First-principles data

AlNi$_3$Y$_2$Si$_4$ in P$\bar{4}$m2 by r²SCAN => permittivity at 633 nm (ε1) 7.5, permittivity at 633 nm (ε2) 17
In$_2$Au$_9$Ba in R$\bar{3}$m by r²SCAN => permittivity at 633 nm (ε1) -5.9, permittivity at 633 nm (ε2) 15
Au$_2$LaSr in Fm$\bar{3}$m by r²SCAN => permittivity at 633 nm (ε1) -9.3, permittivity at 633 nm (ε2) 8.7
In$_3$Rh$_2$La$_3$Ge in P$\bar{6}$2m by r²SCAN => permittivity at 633 nm (ε1) 6.9, permittivity at 633 nm (ε2) 26
In$_5$Ag$_{12}$Sr$_2$ in R$\bar{3}$m by r²SCAN => permittivity at 633 nm (ε1) -19, permittivity at 633 nm (ε2) 12
In$_5$IrSc$_6$ in Immm by r²SCAN => permittivity at 633 nm (ε1) 4.1, permittivity at 633 nm (ε2) 18
SrAu3Sn3 in Pmmn by r²SCAN => permittivity at 633 nm (ε1) -8.6, permittivity at 633 nm (ε2) 25
MgMnRu2 in P4/mmm by r²SCAN => permittivity at 633 nm (ε1) -1.9, permittivity at 633 nm (ε2) 32
Zn$_4$ScLa$_3$ in P4/mmm by r²SCAN => permittivity at 633 nm (ε1) -6.6, permittivity at 633 nm (ε2) 19
GaPd$_6$Ba$_2$As in R$\bar{3}$m by r²SCAN => permittivity at 633 nm (ε1) 3.4, permittivity at 633 nm (ε2) 16
InCo$_2$Y$_3$ in P4/mmm by r²SCAN => permittivity at 633 nm (ε1) 6.9, permittivity at 633 nm (ε2) 19
Ti4TaIn3 in I4/mmm by r²SCAN => permittivity at 633 nm (ε1) 0.67, permittivity at 633 nm (ε2) 27